KGaGeSe3 (Cmcm, orthorhombic)
functional: r2SCAN+rVV10
conventional cell volume (24 atoms): 626.4 Å³

SrHfCO (P3m1, trigonal)
functional: MACE-MPA-0 (machine-learned potential)
cell volume V (4 atoms): 73.54 Å³
volume per atom: 18.38 Å³

CoIrPd8 (Cmmm, orthorhombic)
functional: r2SCAN
cell volume (Z = 2): 290.6 Å³

Ta3NbCr4B8 (Cm, monoclinic)
functional: PBEsol
volume of the conventional unit cell: 311.6 Å³
number of atoms in the cell: 32

Hg2STe (P3m1, trigonal)
functional: WC
unit cell volume: 120.1 Å³
number of formula units Z: 1

SmRh3B (Pm-3m, cubic)
functional: r2SCAN
unit cell volume (Z = 1): 75.34 Å³

NaScTi2O6 (P4/mmm)
functional: PBEsol
unit-cell volume: 109.5 Å³
number of formula units Z: 1

LiBF4 (Cc)
functional: r2SCAN+rVV10
volume of the conventional unit cell: 327.6 Å³
number of formula units Z: 4
volume per atom: 13.65 Å³

Ba2PbBr3I3 (P3, trigonal)
functional: PBEsol
cell volume V (18 atoms): 610.9 Å³

carbon dioxide (CO2) (R-3c, rhombohedral)
functional: HSE06+D3
volume of the conventional unit cell (hexagonal axes, Z = 24): 1092 Å³

sylvite (potassium chloride)
functional: r2SCAN
cell volume: 248.9 Å³
number of atoms in the cell: 8

SnSTe (P2/m, monoclinic)
functional: r2SCAN+rVV10
volume of the unit cell (6 atoms): 168.3 Å³
volume per atom: 28.05 Å³

GaPSiTe (P3m1, trigonal)
functional: r2SCAN+D3(BJ)
volume of the conventional unit cell: 99.08 Å³
number of atoms in the cell: 4

BSb (F-43m)
functional: PBEsol
unit cell volume (8 atoms): 142.4 Å³

LiGeNO (R3m, rhombohedral)
functional: r2SCAN
volume of the conventional unit cell (hexagonal axes, Z = 3): 128.1 Å³

Pd8In2Po (P4/mmm)
functional: r2SCAN
volume of the unit cell (11 atoms): 191.4 Å³

Ti13In3 (Amm2, orthorhombic)
functional: r2SCAN
volume of the conventional unit cell (Z = 2): 584.0 Å³

NbFe (Pm-3m, cubic)
functional: r2SCAN
unit cell volume (Z = 1): 29.22 Å³
volume per atom: 14.61 Å³

WCoNiPdSi8 (R3m)
functional: r2SCAN+rVV10
volume of the unit cell (hexagonal axes): 508.5 Å³
number of atoms in the cell: 36

SnCSi6 (I212121)
functional: GFN1-xTB (tight binding)
unit-cell volume: 619.4 Å³
number of formula units Z: 4

ordered Zr0.5Ti0.5Br4 (P2, monoclinic)
functional: r2SCAN+D3(BJ)
unit cell volume: 311.4 Å³
number of atoms in the cell: 10

AgAlTe2 (I-42d)
functional: HSE06
conventional cell volume: 492.4 Å³
number of formula units Z: 4

Ir2Pt (Immm)
functional: SevenNet-l3i5 (machine-learned potential)
cell volume V (6 atoms): 89.76 Å³

Mo3FeS4 (P-1, triclinic)
functional: r2SCAN
unit cell volume: 271.8 Å³
number of formula units Z: 2

HfSbSiSe6 (P-31m, trigonal)
functional: r2SCAN+rVV10
cell volume V (Z = 2): 453.4 Å³
volume per atom: 25.19 Å³

Sn2P2TeSe (Imm2, orthorhombic)
functional: r2SCAN
cell volume: 310.8 Å³
number of formula units Z: 2

Zr3GeAs (Cmcm, orthorhombic)
functional: HSE06
cell volume V (20 atoms): 419.4 Å³

SrMg5Sb4 (P-3m1)
functional: r2SCAN
unit cell volume: 282.9 Å³
number of formula units Z: 1
volume per atom: 28.29 Å³

ZrOsH6 (F-43m, cubic)
functional: r2SCAN
volume of the unit cell: 272.6 Å³
number of formula units Z: 4

Co3As4O14 (P-1)
functional: PBE+U
unit-cell volume: 266.1 Å³
number of formula units Z: 1

cobalt monophosphide (CoP) (Pnma, orthorhombic)
functional: PBE+U
unit cell volume: 91.84 Å³
number of atoms in the cell: 8

Ga4In2PSb5 (P3m1)
functional: MACE-MPA-0 (machine-learned potential)
unit cell volume: 363.3 Å³
number of formula units Z: 1
volume per atom: 30.27 Å³